Computed values

* Y3Cu [P4/mmm]: DFT (r2SCAN) states at the Fermi level per eV per atom of its element (Y 4d) 0.95, states at the Fermi level per eV per atom of its element (Cu 3d) 0.15
* CrPd6Ag [P4/mmm]: DFT (r2SCAN) states at the Fermi level per eV per atom of its element (Cr 3d) 1.24, states at the Fermi level per eV per atom of its element (Pd 4d) 1.27, states at the Fermi level per eV per atom of its element (Ag 4d) 0.10
* PdHf3S6 [R-3]: DFT (r2SCAN) states at the Fermi level per eV per atom of its element (Pd 4d) 0.29, states at the Fermi level per eV per atom of its element (Hf 5d) 0.098, states at the Fermi level per eV per atom of its element (S 3p) 0.047
* Fe3Ni3Si2 [Pmmm]: DFT (r2SCAN) states at the Fermi level per eV per atom of its element (Fe 3d) 0.68, states at the Fermi level per eV per atom of its element (Ni 3d) 0.56, states at the Fermi level per eV per atom of its element (Si 3p) 0.18